Computed values

InGaAlP3 (Imm2) by DFT (LDA) (remark: doubtful: it includes the strain energy of another functional's geometry) -> formation energy -0.39 eV per atom
Ta₃O₇ (I-4m2, tetragonal) by r2SCAN+rVV10 -> formation energy -3.00 eV per atom